Computed values

According to r2SCAN, Ti3Mo3Ga2 in R32, no. 155 has a net moment m per formula unit of 0.51 μB.

According to r2SCAN+U, Ag2CuFeO4 in P2/m has a total spin moment of 0.00 μB/formula unit.

At the PBEsol level, MnNi14Sn in P4/mmm (remark: another spin order may be lower) shows a total magnetic moment of 9.72 μB per formula unit.

At the r2SCAN level, GeNb3S6 in P63/mcm, no. 193 shows a net moment m per formula unit of 0.00 μB.

At the revPBE level, NiNb2O6 in Pbcn shows a total spin moment of 2.00 μB/formula unit.

At the PBEsol level, Cu2CoSn in Fm-3m (remark: other calculations of this phase find no net moment) shows a magnetic moment of 0.80 μB per formula unit.

According to PBE, TbNiGa in Pnma, no. 62 (remark: 4f moments left out) has a total spin moment per formula unit of 0.00 μB.

According to r2SCAN, Sr-celsian (strontium aluminosilicate) in C2/c, no. 15 has a total spin moment of 0.00 μB/formula unit.

According to r2SCAN, MnPd5Pt2 in Pbam, no. 55 has a net moment m per formula unit of 0.00 μB.

At the r2SCAN level, Pb3Pa2O8 in P4/mmm, no. 123 shows a magnetic moment of 0.00 μB/formula unit.

According to PBEsol, Cu2SnSiCl12 in P-1, no. 2 (remark: another spin order may be lower) has a magnetic moment of 1.99 μB per formula unit.

According to LDA, MnBi2FeO6 in R-3, no. 148 (remark: another spin order may be lower) has a magnetic moment of 7.0 μB per formula unit.